{"formula": "NiCo2Fe", "sg": "P4mm, #99", "xc": "HISS", "magnetic moment per atom [μB per atom]": 1.85}
{"formula": "(131)-oriented Bi2TeO6 surface", "sg": "Cmce, #64", "xc": "DFT (r2SCAN)", "γ_surf [J/m²]": 0.91}
{"formula": "BaZn2O3", "sg": "Pna21", "xc": "DD-r2SCANH with spin-orbit coupling", "calculated energy band gap [eV]": 4.62}
{"formula": "SiP2N4S", "sg": "Pca21, #29", "xc": "r2SCAN+rVV10", "formation energy per atom [eV/atom]": -0.59}